We ran DFT-r2SCAN on S1 Zr1 [P4/nmm, #129] and found that its ρ is 5.68 g/cm³.

When Ba4 P1 Sn1 [P4/mmm, #123] is calculated with DFT-r2SCAN, the ρ is 4.473 g/cm³, the average nearest-neighbor distance ⟨dNN⟩ is 3.426 Å, the a is 5.683 Å, the c-axis lattice parameter is 8.036 Å and the ⟨dNN⟩ (Ba site, 10-fold coordination) is 3.804 Å.

When Cu2Sn2O5 [Pc] is calculated with r2SCAN+rVV10, the ρ is 6.82 g/cm³, the formation energy with respect to competing phases is 65 meV per atom, the crystal binding energy relative to isolated atoms is 4.69 eV/atom and the electronic density of states at the Fermi level N(EF) is 0.04 per eV per atom.

We ran DFT-r2SCAN on Pt1 Se1 [P42/m, #84] and found that its ρ is 11.46 g/cm³ and its crystal binding energy relative to isolated atoms is 4.48 eV/atom.

When N3 S1 Y4 [R-3m, #166] is calculated with r2SCAN+rVV10, the ρ is 5.56 g/cm³, the formation energy with respect to competing phases is 1 meV per atom, the crystal binding energy relative to isolated atoms is 6.46 eV/atom and the electronic density of states at the Fermi level N(EF) is 0.17 per eV per atom.

When Ca1 La5 N6 [C2/m, #12] is calculated with DFT-r2SCAN, the ρ is 6.26 g/cm³.

We ran r2SCAN+rVV10 on C10H12ClNO [P-1, #2] and found that its ρ is 1.43 g/cm³.

We ran DFT-r2SCAN on Ag7 Pb3 [C2/m, #12] and found that its ρ is 10.99 g/cm³, its average nearest-neighbor distance ⟨dNN⟩ is 2.984 Å, its a is 15.85 Å, its unit-cell edge length b is 4.378 Å, its c-axis lattice parameter is 6.143 Å and its β angle of the conventional unit cell is 102.6 °.